{"compound": "rhombohedral MoS2", "system": "[1-100] axis strained uniaxially by +1%", "method": "DFT-LDA", "lowest optical phonon at the zone centre (negative if imaginary) [cm⁻¹]": 293.1}
{"compound": "SbSiTe3", "space_group": "No. 148", "system": "conduction-band electrons", "method": "HSE06+SOC", "highest power factor over relaxation time (300 K) [×10¹⁰ W/(m K² s)]": 12, "highest power factor over relaxation time (600 K) [×10¹⁰ W/(m K² s)]": 29, "highest power factor over relaxation time (900 K) [×10¹⁰ W/(m K² s)]": 40}
{"compound": "AgGa2AsSe2", "space_group": "No. 119", "system": "Si_Ga defect", "method": "r2SCAN+rVV10 with HSE06 band edges", "transition level above valence band (+1/0) [eV]": 0.90, "transition level below conduction band (+1/0) [eV]": 0.01}
{"compound": "PdSb2F12", "space_group": "No. 2", "method": "r2SCAN+SOC", "remark": "The undoped crystal's own electrons and holes change the coefficient by 10 μV/K or more up to 10¹⁹ per cm³ at 600 K and up to 10²⁰ at 900 K, and the second set's often at heavier doping and lower temperature too. Those values, of which some even have their sign reversed, hang on the gap, and on giving electrons and holes the same relaxation time. r2SCAN usually makes a gap too narrow. HSE06 gives these bands a gap of 2.87 eV; The holes are so heavy that they may hop rather than move in bands, which the calculation assumes", "undoped Seebeck coefficient (best conducting, 600 K) [μV/K]": -690, "undoped Seebeck coefficient (best conducting, 900 K) [μV/K]": -489, "undoped Seebeck coefficient (second, 600 K) [μV/K]": 534, "undoped Seebeck coefficient (second, 900 K) [μV/K]": 390, "undoped Seebeck coefficient (third, 600 K) [μV/K]": -256, "undoped Seebeck coefficient (third, 900 K) [μV/K]": -147}
{"compound": "Pnnm RuP2(010) on P41212 SiO2(001), fit 2", "method": "r2SCAN+rVV10 with HSE06 band edges", "valence offset (film less substrate) [eV]": 3.53, "conduction offset (film less substrate) [eV]": -2.98}
{"compound": "Ru4Ga3Sn intermetallic", "space_group": "No. 123", "method": "r²SCAN", "elastic constant (C11) [GPa]": 341, "elastic constant (C12) [GPa]": 147, "elastic constant (C13) [GPa]": 160, "elastic constant (C33) [GPa]": 330, "elastic constant (C44) [GPa]": 95.4, "elastic constant (C66) [GPa]": 85.7}
{"compound": "Ca3Mg3Ga8 intermetallic", "space_group": "No. 71", "method": "r²SCAN", "nearest neighbours (Ga–Ga) [Å]": 2.56, "nearest neighbours (Mg–Ga) [Å]": 2.73, "nearest neighbours (Ca–Ga) [Å]": 3.10}
{"compound": "In2GeS4", "space_group": "No. 62", "method": "r²SCAN", "mean phonon frequency (In) [cm-1]": 116, "mean phonon frequency (Ge) [cm-1]": 126, "mean phonon frequency (S) [cm-1]": 234}